Computed values

crystal, space group, functional, result
NaSm2CuS4 (sodium samarium copper sulfide), Cmcm, r2SCAN meta-GGA, electron DOS effective mass 1.1 m₀; effective density of states for electrons at T = 300 K 2.8e+19 cm⁻³; E_CB2 − E_CB1 0.00 eV; hole effective mass mp* 1.0 m₀; valence band DOS mass 1.7 m₀; Nv at 300 K 5.6e+19 cm⁻³
Ca2SnS4 (calcium tin sulfide), Cmmm, r²SCAN+rVV10, electron DOS effective mass 0.35 m₀; effective density of states for electrons at T = 300 K 5.3e+18 cm⁻³; E_CB2 − E_CB1 1.91 eV; hole effective mass mp* 0.74 m₀; valence band DOS mass 0.93 m₀; Nv at 300 K 2.3e+19 cm⁻³
SrCo2(PO4)2·2H2O, C2/m, r²SCAN+U, electron DOS effective mass 34 m₀; effective density of states for electrons at T = 300 K 4.9e+21 cm⁻³; CB1–CB2 separation within the CBM spin channel 0.00 eV; hole effective mass mp* 4.7 m₀; valence band DOS mass 6.1 m₀; Nv at 300 K 3.8e+20 cm⁻³
SbPoCl, P3m1, r²SCAN+rVV10, electron DOS effective mass 0.13 m₀; effective density of states for electrons at T = 300 K 1.1e+18 cm⁻³; E_CB2 − E_CB1 0.98 eV; hole effective mass mp* 0.31 m₀; valence band DOS mass 0.28 m₀; Nv at 300 K 3.8e+18 cm⁻³
C15H15N3O5S, P-1, r²SCAN+rVV10, electron DOS effective mass 14 m₀; effective density of states for electrons at T = 300 K 1.3e+21 cm⁻³; E_CB2 − E_CB1 0.01 eV; hole effective mass mp* 23 m₀; valence band DOS mass 12 m₀; Nv at 300 K 1e+21 cm⁻³
C21H17N, P-1, r²SCAN+rVV10, electron DOS effective mass 10 m₀; effective density of states for electrons at T = 300 K 8e+20 cm⁻³; E_CB2 − E_CB1 0.00 eV; hole effective mass mp* 36 m₀; valence band DOS mass 14 m₀; Nv at 300 K 1.3e+21 cm⁻³
K2Zn2O3 (potassium zinc oxide), P2_1/c, r2SCAN meta-GGA, electron DOS effective mass 0.29 m₀; effective density of states for electrons at T = 300 K 3.9e+18 cm⁻³; E_CB2 − E_CB1 3.80 eV; hole effective mass mp* 1.3 m₀; valence band DOS mass 1.8 m₀; Nv at 300 K 5.9e+19 cm⁻³
BaAgSb (barium silver antimonide), P-6m2, r²SCAN+rVV10, electron DOS effective mass 1.7 m₀; effective density of states for electrons at T = 300 K 5.5e+19 cm⁻³; E_CB2 − E_CB1 0.01 eV; hole effective mass mp* 0.17 m₀; valence band DOS mass 0.33 m₀; Nv at 300 K 4.8e+18 cm⁻³
Cs2MoC2O4S5, Pna2_1, r2SCAN meta-GGA, electron DOS effective mass 8.7 m₀; effective density of states for electrons at T = 300 K 6.5e+20 cm⁻³; E_CB2 − E_CB1 0.00 eV; hole effective mass mp* 14 m₀; valence band DOS mass 12 m₀; Nv at 300 K 1.1e+21 cm⁻³
Rb4KF5, I4/m, r2SCAN meta-GGA, electron DOS effective mass 0.49 m₀; effective density of states for electrons at T = 300 K 8.7e+18 cm⁻³; E_CB2 − E_CB1 2.27 eV; hole effective mass mp* 5.9 m₀; valence band DOS mass 17 m₀; Nv at 300 K 1.8e+21 cm⁻³
Mg30ZnNiO32 (magnesium zinc nickel oxide), P4/mmm, r²SCAN+U, electron DOS effective mass 8.8 m₀; effective density of states for electrons at T = 300 K 6.5e+20 cm⁻³; CB1–CB2 separation within the CBM spin channel 0.02 eV; energy of the opposite-spin conduction band minimum above the CBM 0.66 eV; hole effective mass mp* 1.9 m₀; valence band DOS mass 2.3 m₀
Mn5O8 (manganese oxide), C2/m, r²SCAN+U, electron DOS effective mass 2.1 m₀; effective density of states for electrons at T = 300 K 7.7e+19 cm⁻³; CB1–CB2 separation within the CBM spin channel 0.06 eV; energy of the opposite-spin conduction band minimum above the CBM 0.65 eV; hole effective mass mp* 2.5 m₀; valence band DOS mass 2.9 m₀
CaCo(AsO4)F, C2/c, r²SCAN+U, electron DOS effective mass 0.48 m₀; effective density of states for electrons at T = 300 K 8.3e+18 cm⁻³; CB1–CB2 separation within the CBM spin channel 0.23 eV; hole effective mass mp* 12 m₀; valence band DOS mass 18 m₀; Nv at 300 K 1.9e+21 cm⁻³
ordered CsMg0.5Cd0.5Br3, R-3m, r²SCAN+rVV10, electron DOS effective mass 0.47 m₀; effective density of states for electrons at T = 300 K 8e+18 cm⁻³; E_CB2 − E_CB1 0.88 eV; hole effective mass mp* 2.6 m₀; valence band DOS mass 2.3 m₀; Nv at 300 K 8.7e+19 cm⁻³
C20H18, C2, r²SCAN+rVV10, electron DOS effective mass 4.0 m₀; effective density of states for electrons at T = 300 K 2e+20 cm⁻³; E_CB2 − E_CB1 0.00 eV; hole effective mass mp* 3.9 m₀; valence band DOS mass 6.7 m₀; Nv at 300 K 4.4e+20 cm⁻³
C20H12N2O4Pb, P-1, r²SCAN+rVV10, electron DOS effective mass 4.4 m₀; effective density of states for electrons at T = 300 K 2.3e+20 cm⁻³; E_CB2 − E_CB1 0.17 eV; hole effective mass mp* 4.4 m₀; valence band DOS mass 5.9 m₀; Nv at 300 K 3.6e+20 cm⁻³
ordered Na0.5Li0.5TlI2, P2/m, r²SCAN+rVV10, electron DOS effective mass 0.45 m₀; effective density of states for electrons at T = 300 K 7.7e+18 cm⁻³; E_CB2 − E_CB1 0.20 eV; hole effective mass mp* 0.56 m₀; valence band DOS mass 0.63 m₀; Nv at 300 K 1.3e+19 cm⁻³
Fr2IrF6 (francium iridium fluoride), I4/mmm, r2SCAN meta-GGA, electron DOS effective mass 5.9 m₀; effective density of states for electrons at T = 300 K 3.6e+20 cm⁻³; CB1–CB2 separation within the CBM spin channel 2.86 eV; energy of the opposite-spin conduction band minimum above the CBM 2.64 eV; hole effective mass mp* 46 m₀; valence band DOS mass 24 m₀
La2HfSe5 (lanthanum hafnium selenide), Pnma, r2SCAN meta-GGA, electron DOS effective mass 0.76 m₀; effective density of states for electrons at T = 300 K 1.7e+19 cm⁻³; E_CB2 − E_CB1 0.30 eV; hole effective mass mp* 0.52 m₀; valence band DOS mass 0.54 m₀; Nv at 300 K 1e+19 cm⁻³
cotunnite-type PbF2, -, r2SCAN meta-GGA, electron DOS effective mass 0.90 m₀; effective density of states for electrons at T = 300 K 2.1e+19 cm⁻³; E_CB2 − E_CB1 0.38 eV; hole effective mass mp* 2.0 m₀; valence band DOS mass 3.0 m₀; Nv at 300 K 1.3e+20 cm⁻³
Rb3RhO3 (rubidium rhodium oxide), Cmcm, r2SCAN meta-GGA, electron DOS effective mass 11 m₀; effective density of states for electrons at T = 300 K 8.7e+20 cm⁻³; E_CB2 − E_CB1 0.00 eV; hole effective mass mp* 7.2 m₀; valence band DOS mass 8.2 m₀; Nv at 300 K 5.9e+20 cm⁻³
BaNi3(P2O7)2, P21/c, r²SCAN+U, electron DOS effective mass 28 m₀; effective density of states for electrons at T = 300 K 3.8e+21 cm⁻³; CB1–CB2 separation within the CBM spin channel 0.00 eV; hole effective mass mp* 8.8 m₀; valence band DOS mass 6.6 m₀; Nv at 300 K 4.3e+20 cm⁻³
CuP2O6, C2/c, r2SCAN meta-GGA, electron DOS effective mass 11 m₀; effective density of states for electrons at T = 300 K 9.3e+20 cm⁻³; CB1–CB2 separation within the CBM spin channel 3.76 eV; hole effective mass mp* 2.9 m₀; valence band DOS mass 4.6 m₀; Nv at 300 K 2.4e+20 cm⁻³
K2CrOF5, Cmcm, r²SCAN+U, electron DOS effective mass 26 m₀; effective density of states for electrons at T = 300 K 3.4e+21 cm⁻³; CB1–CB2 separation within the CBM spin channel 0.00 eV; valence band DOS mass 25 m₀; Nv at 300 K 3.1e+21 cm⁻³; energy offset ΔE to the next same-spin valence band 0.88 eV
CsReO2F4, P-42_1m, r²SCAN+rVV10, electron DOS effective mass 35 m₀; effective density of states for electrons at T = 300 K 5.2e+21 cm⁻³; E_CB2 − E_CB1 0.00 eV; valence band DOS mass 37 m₀; Nv at 300 K 5.7e+21 cm⁻³; energy separation between the two highest valence bands 0.00 eV
C11H10CrO3, P2_1/m, r²SCAN+rVV10, electron DOS effective mass 3.5 m₀; effective density of states for electrons at T = 300 K 1.6e+20 cm⁻³; E_CB2 − E_CB1 0.00 eV; hole effective mass mp* 11 m₀; valence band DOS mass 10 m₀; Nv at 300 K 8.1e+20 cm⁻³
BiCdSe2Cl, C2/m, r²SCAN+rVV10, electron DOS effective mass 0.34 m₀; effective density of states for electrons at T = 300 K 4.9e+18 cm⁻³; E_CB2 − E_CB1 0.71 eV; hole effective mass mp* 0.68 m₀; valence band DOS mass 3.6 m₀; Nv at 300 K 1.7e+20 cm⁻³
Cs2TiTeSe2, Cmcm, r²SCAN+rVV10, electron DOS effective mass 3.3 m₀; effective density of states for electrons at T = 300 K 1.5e+20 cm⁻³; E_CB2 − E_CB1 0.46 eV; hole effective mass mp* 0.72 m₀; valence band DOS mass 1.4 m₀; Nv at 300 K 4.2e+19 cm⁻³
MgAl6O10 (magnesium aluminum oxide), Cm, r2SCAN meta-GGA, electron DOS effective mass 0.58 m₀; effective density of states for electrons at T = 300 K 1.1e+19 cm⁻³; E_CB2 − E_CB1 0.46 eV; hole effective mass mp* 3.7 m₀; valence band DOS mass 4.3 m₀; Nv at 300 K 2.3e+20 cm⁻³
RbLiTeO4, I-4, r2SCAN meta-GGA, electron DOS effective mass 0.71 m₀; effective density of states for electrons at T = 300 K 1.5e+19 cm⁻³; E_CB2 − E_CB1 4.25 eV; hole effective mass mp* 11 m₀; valence band DOS mass 16 m₀; Nv at 300 K 1.6e+21 cm⁻³
Sn2GeBr6, P-3m1, r²SCAN+rVV10, electron DOS effective mass 0.77 m₀; effective density of states for electrons at T = 300 K 1.7e+19 cm⁻³; E_CB2 − E_CB1 0.53 eV; hole effective mass mp* 3.4 m₀; valence band DOS mass 5.0 m₀; Nv at 300 K 2.8e+20 cm⁻³
CsTlCO3, C2/m, r2SCAN meta-GGA, electron DOS effective mass 2.3 m₀; effective density of states for electrons at T = 300 K 9e+19 cm⁻³; E_CB2 − E_CB1 0.69 eV; hole effective mass mp* 6.3 m₀; valence band DOS mass 15 m₀; Nv at 300 K 1.5e+21 cm⁻³